DFT results

Mo<sub>2</sub>N<sub>5</sub>TaW<sub>2</sub> (P3m1); DFT (PBEsol); formation energy -0.6 eV per atom
(100) Ca<sub>3</sub>Pt<sub>4</sub>Si<sub>4</sub> surface (Immm), outermost layer Ca<sub>3</sub>Pt<sub>4</sub>Si<sub>4</sub>, subsurface Ca<sub>3</sub>Pt<sub>4</sub>Si<sub>4</sub>; DFT (r2SCAN); surface energy σ 1.2 J m-2